Crystal, Space group, Functional, Result
HoPt2Si, Pnma, r²SCAN, unit cell volume (16 atoms) 275.5 Å³; volume per atom 17.22 Å³
cubic Cs2CuInI6, Fm-3m, PBE+D3, cell volume 1618 Å³; number of atoms in the cell 40; volume per atom 40.45 Å³
trigonal LiMgZn2AlSe5, P3m1, r²SCAN, volume of the conventional unit cell 228.4 Å³; number of atoms in the cell 10
tetragonal Nb2MoRu, P4/mmm, GGA-PBEsol, cell volume (4 atoms) 63.41 Å³; volume per atom 15.85 Å³